First-principles data

Calculations on ferrite (Fe) with PBE yield a conventional cell volume of 22.95 Å³ and a number of atoms in the cell of 2.

With r2SCAN+rVV10, we obtain for PtSbTe (space group #198) a conventional cell volume (Z = 4) of 283.9 Å³.